Computed values

1. rhombohedral Cr$_{2}$Te$_{3}$ in R-3: PBEsol net moment per formula unit 6.06 μB
2. orthorhombic BiCuK$_{2}$ in Cmcm: HSEsol net magnetic moment 0.00 μB/formula unit
3. tetragonal CsPPdS$_{4}$ in I4/mcm: PBE magnetic moment per formula unit 0.00 μB
4. monoclinic Mg$_{4}$O$_{16}$SiTi$_{5}$ in Cm: r2SCANh M$_{tot}$ per f.u. 0.00 μ_B
5. tetragonal Eu$_{2}$K$_{2}$OTe$_{2}$ in I4/mmm: r2SCAN+rVV10 (remark: the magnetic order is undecided) magnetic moment 14.0 μB per formula unit
6. tetragonal InPSr in P4/nmm: rev-vdW-DF2 M$_{tot}$ per f.u. 0.00 μ_B
7. hexagonal AuNaTe in P6$_{3}$/mmc: r2SCAN+rVV10 total magnetic moment 0.00 μB/formula unit
8. orthorhombic LaPd$_{5}$Sn$_{3}$ in Cmcm: r2SCAN total magnetic moment per formula unit 0.00 μB
9. hexagonal Sn$_{3}$ZnZr$_{5}$ in P6$_{3}$/mcm: r2SCAN magnetic moment 0.00 μB/formula unit
10. monoclinic N$_{2}$Sn$_{2}$Th$_{3}$ in C2/m: r2SCAN+rVV10 magnetic moment 0.00 μB per formula unit
11. monoclinic BeCu$_{2}$SnTe$_{4}$ in Pc: r2SCAN+rVV10 magnetic moment per formula unit 0.00 μB
12. NaCdSbS3 in C2/c: r2SCAN+rVV10 total magnetic moment 0.00 μB/formula unit
13. Cs6Ta5ReOCl4F30 in P1: r2SCAN+rVV10 total spin moment 0.00 μB/formula unit
14. tetragonal Eu$_{2}$Ge$_{2}$OS$_{6}$Zn in P-42$_{1}$m: revPBE+D3 (remark: in its own antiferromagnetic order) total spin moment per formula unit 0.00 μB
15. cubic AgCa$_{2}$Li in Fm-3m: r2SCAN total magnetic moment 0.00 μB/formula unit
16. tetragonal AlCo$_{2}$Mn in P4/mmm: OFR2 (remark: other calculations of this phase find no net moment) total magnetic moment 4.06 μB/formula unit
17. tetragonal MoO$_{4}$Pb in I4$_{1}$/amd: r2SCAN total magnetic moment 0.00 μB per formula unit
18. rhombohedral CrO$_{3}$Sc in R3c: HSE06 (remark: other calculations of this phase find no net moment) total magnetic moment 3.0 μB/formula unit
19. orthorhombic B$_{2}$Fe$_{5}$Ti in Immm: PBEsol (remark: another spin order may be lower) magnetic moment per formula unit 8.77 μB
20. triclinic Al$_{7}$Ru$_{5}$Zn in P-1: r2SCAN net magnetic moment 0.00 μB/formula unit
21. orthorhombic Ir$_{2}$K$_{6}$O$_{9}$ in Pmmn: r2SCAN magnetic moment per formula unit 0.00 μB
22. Fe3Pd in Fm-3m: r2SCAN total magnetic moment 9.22 μB per formula unit
23. Th2ReOs3 in P63/mmc: r2SCAN total magnetic moment 0.00 μB per formula unit
24. triclinic MoO$_{12}$Ti$_{3}$Y$_{2}$ in P-1: r2SCAN magnetic moment per formula unit 0.00 μB